Compound & Functional & Cell volume (hexagonal axes) [Å³] & Number of formula units Z \\
\hline
ε-Hf$_3$N$_2$ & LDA & 199.2 & 3 \\